GGA-PBEsol gives W4CrSc [No. 8] a unit-cell volume of 185.9 Å³, a number of formula units Z of 2 and a volume per atom of 15.50 Å³. SevenNet-l3i5 (machine-learned potential) predicts that Ru3Mo [No. 194] has a conventional cell volume (8 atoms) of 115.0 Å³ and a volume per atom of 14.37 Å³. SevenNet-0 (machine-learned potential) predicts that Lu4CSe3 [No. 65] has a cell volume V (16 atoms) of 331.1 Å³. MACE-MPA-0 (machine-learned potential) gives CuCo2 [No. 123] a cell volume of 41.73 Å³ and a number of formula units Z of 1. r²SCAN gives beta-FeB [No. 62] a unit cell volume (8 atoms) of 65.04 Å³. DFT-LDA predicts that Ge3Si [R3m] has a cell volume V (hexagonal axes) of 254.3 Å³ and a number of formula units Z of 3. GGA-PBEsol predicts that AgLaSb2 [No. 129] has a unit cell volume of 204.0 Å³ and a number of atoms in the cell of 8. AM05 gives ZrCoNiSi2 [I-4m2] a volume of the unit cell (10 atoms) of 132.2 Å³. r²SCAN predicts that Al3In2Cu5O10 [No. 12] has a unit cell volume of 452.4 Å³, a number of formula units Z of 2 and a volume per atom of 11.31 Å³. r²SCAN predicts that Li3SmTl4 [Cmcm] has a unit cell volume (Z = 4) of 730.9 Å³. HISS gives GaIr2TiLa [No. 119] a unit cell volume (Z = 2) of 190.8 Å³. GGA-PBEsol predicts that In2Rh2LaB [No. 123] has a cell volume V (6 atoms) of 110.7 Å³.